DFT results

r²SCAN predicts that Y3FeZn (C2/m) has a magnetisation of 0.061 T and a spin polarisation at Fermi level of -11 %.
HSE06 gives the Zr_{La}-Al_{La} associate in A-type lanthana a metastable transition level above valence band (+1/0) of 4.77 eV, a metastable transition level below conduction band (+1/0) of 0.53 eV, a metastable transition level above valence band (0/-1) of 4.56 eV and a metastable transition level below conduction band (0/-1) of 0.75 eV.
r²SCAN gives monoclinic Al₉La₂Pd₃ (C2/c) a states at the Fermi level of 0.39 per eV per atom.
r²SCAN predicts that orthorhombic GaMgS₄Y (Imma) has a rms displacement at 298 K (Ga, a) of 0.089 Å, a rms displacement at 298 K (Ga, b) of 0.087 Å, a rms displacement at 298 K (Ga, c) of 0.089 Å, a rms displacement at 298 K (S, a) of 0.095 Å, a rms displacement at 298 K (S, b) of 0.090 Å and a rms displacement at 298 K (S, c) of 0.094 Å.
r2SCAN+U gives tetragonal Ba₅Ho₈Mn₄O₂₁ (I4/m) a rms displacement at 298 K (O, c) of 0.085 Å and a rms displacement at 298 K (O, perpendicular to c) of 0.087 Å.
RS-DDH gives monoclinic 2,5-dithiobiurea (P2₁/c) a theoretical band gap of 3.68 eV.
r²SCAN gives ZrTi3As4 (P3m1) a shear modulus of 77 GPa and a Young's modulus of 191 GPa.
GGA-PBEsol gives Sr2PtSe (R-3m) a lowest optical phonon at the zone centre (negative if imaginary) of 79.74 cm⁻¹.
optB86b-vdW gives sursassite (Al₃H₃Mn₂O₁₄Si₃) an elastic constant C33 of 270 GPa, an elastic constant C44 of 59.7 GPa and an elastic constant C66 of 86.6 GPa.
r2SCAN shifted to the HSE06 gap predicts that Kurrol's salt (sodium metaphosphate) (P2₁/c) has a refractive index at long wavelengths of 1.52, an electronic permittivity of 2.31, a refractive index at 589 nm of 1.53, a birefringence at long wavelengths of 0.004, a birefringence at 589 nm of 0.005 and a Abbe number of 81. As measured, NaPO3 (amorphous) has a refractive index of 1.48 (at 546.1 nm).
r²SCAN gives monoclinic CGe₂La₂Os₂ (C2/m) an interband ε2 (3 eV) of 14 and an interband ε2 (5 eV) of 9.4.
r²SCAN gives tetragonal Co₂FeTi (P4/mmm) a site moments (Ti) of -0.31 μB, a site moments (Fe) of 3.15 μB and a site moments (Co) of 1.68 μB.
r²SCAN gives tetragonal Al₆Y (P4/nbm) a resistivity times mean free path along worst axis of 39.8 ×10⁻¹⁶ Ω m².
r²SCAN gives tetragonal chromium monoboride a plasma frequency of 3.27 eV, a rms Fermi velocity of 2.66 ×10⁵ m/s, a resistivity times mean free path of 13.3 ×10⁻¹⁶ Ω m², a lowest plasma frequency of 3.15 eV, a highest plasma frequency of 3.32 eV and a resistivity times mean free path along best axis of 12.9 ×10⁻¹⁶ Ω m².
PBEsol+DMFT gives tetragonal copper(II) oxide (P4₂/mmc) (-2.4% uniaxial strain along [001]) a largest lasting moment of a d shell in the paramagnet of 0.825 μB and a largest instantaneous moment of a d shell of 0.935 μB.
r²SCAN gives tetragonal MgPt₂Zn₂ (P4/mbm) an absorption of a small sphere in water (400 to 700 nm) of 16 μm²/μm³ and an absorption of a small sphere in water (700 to 1350 nm) of 6.3 μm²/μm³.
r²SCAN predicts that trigonal Bi₂O₆Sr (P-31m) (at 600 K) has a lattice thermal conductivity (a) of 3.5 W/(m K), a lattice thermal conductivity (b) of 3.5 W/(m K) and a lattice thermal conductivity (c) of 1.8 W/(m K).
r²SCAN gives hexagonal CuZn₅ (P-62m) a plasma frequency of 7.69 eV, a rms Fermi velocity of 13.4 ×10⁵ m/s, a resistivity times mean free path of 11.6 ×10⁻¹⁶ Ω m², a lowest plasma frequency of 7.29 eV, a highest plasma frequency of 8.44 eV and a resistivity times mean free path along best axis of 10.2 ×10⁻¹⁶ Ω m².
r2SCAN+D3(BJ) predicts that monoclinic HfPtSSe₃ (Cm) has a mean electron mass of 0.49 m_e.
r²SCAN predicts that LaFe2GeN (Cmcm) has a highest NQR line (N) of 0.107 MHz.
GGA-PBEsol predicts that orthorhombic Ag₄HfMg (Cmmm) (at 6 GPa) (remark: without LO-TO splitting) has a top optical phonon of 257 cm-1.
HSE06 predicts that O vacancy in Al3O3N (R-3m) has a transition level above valence band (+2/+1) of 2.16 eV, a transition level below conduction band (+2/+1) of 3.69 eV, a transition level above valence band (+1/0) of 2.42 eV, a transition level below conduction band (+1/0) of 3.43 eV, a transition level above valence band (0/-1) of 5.65 eV and a transition level below conduction band (0/-1) of 0.21 eV.
r²SCAN gives Sr2Rh4GaSb3 (P-4m2) an electrons per atom (filled shells, Sb 5s) of 1.6, a band centre from the Fermi level (filled shells, Sb 5s) of -10.19 eV, an electrons per atom (filled shells, Sb 5p) of 3.5 and a band centre from the Fermi level (filled shells, Sb 5p) of -3.73 eV.
PET-OMat-S (machine-learned potential) predicts that orthorhombic AlGaHf (Imma) has a lowest optical phonon at the zone centre (negative if imaginary) of 76.32 cm⁻¹.
rev-vdW-DF2 gives 1T-hafnium diselenide (P-3m1) (-0.5% uniaxial strain along [0001]) a volume of 24.7 Å³/atom.
r²SCAN predicts that trigonal Ce₅Cu₁₉P₁₂ (P31m) has a mean Bader charge (Ce) of 1.58 e, a mean Bader charge (Cu) of 0.21 e and a mean Bader charge (P) of -0.98 e.
r2SCAN+rVV10 predicts that CsBeVTe3 (P21/m) has a theoretical band gap of 0.39 eV.
r²SCAN gives rhombohedral Ir₂Na₃O₆ (R-3) a mean electron mass of 4.00 m_e.
r2SCAN+rVV10 with HSE06 band edges gives zinc-blende BeTe (111)B with a cubic SrF₂ (111) overlayer, fit 2 a valence offset (film less substrate) of -5.23 eV and a conduction offset (film less substrate) of 1.46 eV.
r²SCAN gives cubic RhRuSbSc (F-43m) a states at the Fermi level per eV per atom of its element (Sc 3d) of 0.22, a states at the Fermi level per eV per atom of its element (Ru 4d) of 0.54, a states at the Fermi level per eV per atom of its element (Rh 4d) of 0.37, a states at the Fermi level per eV per atom of its element (Sb 5s) of 0.034 and a states at the Fermi level per eV per atom of its element (Sb 5p) of 0.27.
vdW-DF2 predicts that monoclinic SSb₂SeTe (P2/m) has a bulk modulus of 26 GPa.
r2SCAN+rVV10 shifted to the HSE06 gap gives orthorhombic Cl₅CsHf (Immm) an onset of direct absorption at 1 per μm of 4.85 eV, a theoretical onset above band gap of 0.26 eV, an onset of direct absorption at 10 per μm of 5.05 eV, a direct absorption at 589 nm of 0.00 per μm and an efficiency of an ideal solar cell 0.5 μm thick by direct absorption of 0.0 %.